First-principles data

When AlBa2CaSi2 [Ibam, #72] is calculated with r2SCAN, the magnetisation μ_0M is 0.053 T and the electron spin polarisation at ε_F is 62 %.
We ran r2SCAN with HSE06 band edges on Mg incorporated on the Ga sublattice (MgGa) in ordered In0.25Ga1.75O3 [P-1, #2] (site multiplicity 2, Wyckoff letter i, coordinates 0.28, 0.04, 0.04) (remark: further charges may be stable) and found that its luminescence band width at 300 K for capture of an electron by the defect with charge 0 is 0.67 eV.
When Cl8NbOP [Pnma, #62] is calculated with r2SCAN+rVV10, the Bader volume averaged over Nb sites is 10.6 Å3, the Bader volume averaged over P sites is 4.9 Å3, the Bader volume averaged over O sites is 16.0 Å3 and the Bader volume averaged over Cl sites is 31.1 Å3.
When amorphous Hf-La-O (cation ratio Hf:La = 80:20) is calculated with r2SCAN with HSE06's shift (remark: a learned potential made the glass), the calculated band gap energy by the Tauc method is 5.44 eV and the n(633 nm) is 2.089.
We ran r2SCAN on AgMg4Zn3 [R-3m, #166] and found that its modulus of rigidity is 26.4 GPa, its tensile modulus is 69.3 GPa, its ν is 0.31, its mass density is 4.76 g cm⁻³, its bulk modulus is 61.0 GPa and its A_U is 5.6.
We ran r2SCAN on CaSn2Bi2 [R-3m] (-3% biaxial strain in the (10-10) plane, other dimensions held) and found that its calculated band gap is 0.00 eV.
We ran r2SCAN on AgScTa [P4/nmm, #129] and found that its intraband plasma frequency is 3.58 eV, its r.m.s. Fermi speed is 4.24 ×10⁵ m/s, its interconnect figure of merit ρλ is 18.5 ×10⁻¹⁶ Ω m², its lowest Drude plasma frequency is 3.49 eV, its maximum plasma frequency is 3.62 eV and its ρ × λ (best axis) is 17.0 ×10⁻¹⁶ Ω m².
We ran r2SCAN on O6PuRhSr2 [P21/c, #14] and found that its absolute value of the spin moment μ_S at the Pu site (SOC included) is 2.63 μ_B and its total spin moment M_spin with spin–orbit coupling (SOC) is 2.86 μB per formula unit.